Task: estimate the r2SCAN result for Au6Zn12Ga [R-3].
Answer: V_zz(Ga) 10.9 ×10²¹ V/m², (V_xx − V_yy)/V_zz at the Ga site 0.00, magnitude of C_Q(Ga) 45.2 MHz and highest pure quadrupole resonance frequency of gallium 22.6 MHz

Task: estimate the r2SCAN result for Cu2ZnSiS4 [P-421m].
Answer: magnetic moment per atom 0.00 Bohr magnetons per atom

Task: estimate the r2SCAN+rVV10 with HSE06 band edges result for ScTaO4 (010) (P2/c) on InTaO4 (010) (P2/c).
Answer: ΔE_v (ScTaO4 relative to InTaO4) -0.0183 eV and ΔE_c (ScTaO4 relative to InTaO4) 0.415 eV

Q: What does HSE06 give for Ca3SeTe2 [P-3m1]?
A: The effective mass of electrons is 0.35 m₀.

Task: estimate the r2SCAN result for LaZn6Ga2 [P4/mmm].
Answer: B_0 81 GPa

Q: What does HSE06 give for K3SiS3 [C2/m]?
A: The calculated direct band gap is 4.23 eV and the bandgap calculated with spin–orbit coupling (SOC) is 4.01 eV.

Task: estimate the r2SCAN result for CaLa3S4 [Cmmm].
Answer: absorption cross section per particle volume (C_abs/V) for a small sphere immersed in water, 400 to 700 nm 28 μm²/μm³ and absorption cross section per particle volume (C_abs/V) for a small sphere immersed in water, 700 to 1350 nm 28 μm²/μm³

Task: estimate the r2SCAN result for TaNiPt2 [I4/mmm].
Answer: rms Fermi velocity 5.42 10⁵ m/s, ω_p (E ∥ a) 4.39 eV, unscreened plasma frequency along b 4.39 eV and Drude plasma frequency for E ∥ c 4.91 eV